Calculated properties

Q: What does DFT-HSE06 give for the point defect Pd<sub>Al</sub> in a-O-Al (40 at.% Al, balance O) (site-averaged) (remark: this method failed its lab check; a learned potential made the glass)?
A: The effective electron–electron correlation energy U (charge state 0) is 1.09 eV, the effective electron–electron correlation energy U (charge state -1) is 1.49 eV and the effective electron–electron correlation energy U (charge state -2) is 0.87 eV.

Q: What does DFT-HSE06 give for Te on Al's site in amorphous LaAlO3 (mean over sites) (remark: this method failed its lab check; a learned potential made the glass)?
A: The effective electron–electron correlation energy U (charge state +2) is -1.24 eV and the effective electron–electron correlation energy U (charge state +1) is 2.61 eV.

Q: What does DFT-HSE06 give for electrons trapped by the film itself in amorphous La2O3 (mean over sites) (remark: this method failed its lab check; a learned potential made the glass)?
A: The effective electron–electron correlation energy U (charge state -1) is 0.41 eV.

Task: estimate the DFT-HSE06 result for C on N's site in amorphous Si3N4 (mean over sites) (remark: this method failed its lab check in oxides; a learned potential made the glass; only 3 of 6 sites gave a value).
Answer: effective electron–electron correlation energy U (charge state +1) 1.81 eV

Q: What does DFT-HSE06 give for the point defect Cu<sub>i</sub> in a-O-Si (33.3 at.% Si, balance O) (site-averaged) (remark: this method failed its lab check; a learned potential made the glass; HSE06 spreads holes too much in silica)?
A: The effective electron–electron correlation energy U (charge state +1) is 4.70 eV and the effective electron–electron correlation energy U (charge state 0) is 0.46 eV.

Q: What does DFT-HSE06 give for the point defect Ni<sub>Al</sub> in a-Al-O-N (42.9 at.% O and 14.3 at.% N, balance Al) (site-averaged) (remark: this method failed its lab check in oxides; a learned potential made the glass; only 1 of 6 sites gave a value)?
A: The effective electron–electron correlation energy U (charge state 0) is 1.84 eV.